Calculated properties

Mn2VSbO6 [P1, #1], point defect v_Mn^×, Mn-rich
functional: r2SCAN+U
formation energy: 2.84 eV

TaMoS2Se2 [Pmc21, #26], point defect Ta_Mo^×, 24-atom cell, from the pure elements
functional: rVV10
formation energy: -0.48 eV

hexagonal ZrO [P-62m], neutral O vacancy, O-rich
functional: r²SCAN
formation energy: 5.80 eV

CH7CuN9 [C2/c, #15], point defect V_N^×, site 8f at 0.11 -0.0 0.06, N-rich
functional: r2SCAN+rVV10
formation energy: -1.14 eV

MgZn6O7 [R3, #146], point defect V_Zn^× (site 1 of 2), 28-atom cell, from the pure elements
functional: MACE-MPA-0+D3(BJ) (machine-learned potential)
formation energy: 4.87 eV

Zr2TiTe6, neutral Zr-on-Te antisite (next to 2 Ti and 1 Zr) in a sheet, 27-atom cell, from the pure elements
functional: PBEsol
formation energy: 2.51 eV

In4GeSb2Te [I-42m], neutral Sb vacancy, Sb-rich
functional: r2SCAN+rVV10
formation energy: 2.57 eV

HfTi3C2 [P63/mmc, #194], point defect Ti_Hf^×, 48-atom cell, from the pure elements
functional: PBEsol
formation energy: 0.09 eV

Y8BiTe4Se3 [R-3m], neutral Se interstitial, 32-atom cell, from the pure elements
functional: BEEF-vdW
remark: doubtful: it includes the strain energy of another functional's geometry
formation energy: 0.98 eV

SrAg2Si2 [I4/mmm, #139], point defect V_Si^×, Si-rich
functional: r²SCAN
formation energy: 1.43 eV

wolframite-type InVO4 [P2/c, #13], point defect v_In^×, In-rich
functional: r²SCAN
formation energy: 7.26 eV

BaLa4 [I4/mmm, #139], point defect Ba_La^× (next to 12 La), 25-atom cell, La-rich
functional: r²SCAN
formation energy: 0.27 eV

NdIr2Si2 [I4/mmm, #139], point defect V_Ir^×, Ir-rich
functional: r²SCAN
formation energy: 2.47 eV

Pd12In3Sb [P4/mmm], neutral Pd vacancy (site 1 of 5), 32-atom cell, from the pure elements
functional: PBEsol
formation energy: 1.41 eV

Ba2Ag2Se3 [P-1, #2], point defect V_Ag^× (site 2 of 2), 28-atom cell, from the pure elements
functional: optB88-vdW
remark: doubtful: it includes the strain energy of another functional's geometry
formation energy: 0.83 eV

ScPdAg [Cmcm, #63], point defect V_Ag^×, 36-atom cell, from the pure elements
functional: MS-B86bl
remark: doubtful: it includes the strain energy of another functional's geometry
formation energy: 0.94 eV

RhCu [P4/nmm, #129], point defect V_Cu^×, 32-atom cell, Rh-rich
functional: PBEsol
formation energy: 1.58 eV

Ge6SiC [P1, #1], point defect V_Ge^× (site 1 of 6), 32-atom cell, from the pure elements
functional: PBEsol
formation energy: 1.68 eV

chalcopyrite ZnGeSb2, point defect V_Zn^×, 32-atom cell, from the pure elements
functional: r²SCAN
formation energy: 1.52 eV

Sr2PdO3 [Immm], neutral O vacancy, site 2d at 0.5 0 0.5, O-rich
functional: r²SCAN
formation energy: 3.11 eV

WRu3 [P-6m2, #187], point defect V_W^×, W-rich
functional: r²SCAN
formation energy: 2.11 eV

ZrSe2 [P63/mmc, #194], point defect V_Zr^× (site 2 of 2), 36-atom cell, Se-rich
functional: r2SCAN+D3(BJ)-ATM
remark: doubtful: it includes the strain energy of another functional's geometry
formation energy: 0.86 eV

C-type Nd2O3, point defect V_O^×, O-rich
functional: r²SCAN
formation energy: 6.66 eV

Sr2Pt4GaAl3 [P-4m2], neutral Al vacancy (5-fold site), 30-atom cell, from the pure elements
functional: r²SCAN
formation energy: 2.24 eV

Ti5Ru4Ga [P4/mmm], neutral Ru vacancy (site 1 of 2), 40-atom cell, from the pure elements
functional: r²SCAN
remark: doubtful
formation energy: 2.71 eV

InSb5Te9 [P3m1, #156], point defect V_Te^× (site 3 of 9), 45-atom cell, from the pure elements
functional: r2SCAN+rVV10
formation energy: 1.75 eV

Ca2CrSbO6 [P21/c], neutral O vacancy, site 4e at 0.34 0.03 0.25, O-rich
functional: r2SCAN+U
formation energy: 4.63 eV

Pd21Ge8 [I41/a], neutral Ge vacancy, site 16f at 0.1 0.05 0.68, Ge-rich
functional: r²SCAN
formation energy: 2.45 eV

CsC [P31m, #157], point defect V_Cs^× (site 2 of 2), 36-atom cell, C-rich
functional: r²SCAN
remark: doubtful: the cell isn't fully relaxed
formation energy: 3.01 eV

orthorhombic Cd2SnO4, point defect Ti_i^×, 28-atom cell, from the pure elements
functional: LDA
remark: doubtful: it includes the strain energy of another functional's geometry
formation energy: 0.38 eV

BaNd4Se6 [Cmcm, #63], point defect V_Se^×, Se-rich
functional: r2SCAN+rVV10
formation energy: 4.20 eV

Cu10Sb3 [P63/m, #176], point defect V_Sb^×, Sb-rich
functional: r²SCAN
remark: ends as Cu on Sb's site beside a vacancy of Cu
formation energy: -0.03 eV